DFT results

| Compound | Method | Remark | Refractive index at 633 nm |
|---|---|---|---|
| amorphous In38Zn31Ga24Sn7 oxide | r2SCAN with HSE06's shift | a learned potential made the glass | 2.061 |
| amorphous B57N43 at 2.684 g/cm³ | r2SCAN with HSE06's shift | a learned potential made the glass; this method failed a lab check: refractive index | 2.523 |